Simulation summary

Formula	Space group	Theory	Volume [Å³/atom]
Cr4In	No. 87	MACE-MPA-0 (machine-learned potential)	14
La2Ni2Zn3Al	No. 8	r2SCAN meta-GGA	19